Computed values

Q: What does optPBE-vdW give for A15 GaV3 (+3% biaxial strain in the (001) plane)?
A: The softest optical mode frequency at q = 0 (negative if unstable) is 63.83 1/cm.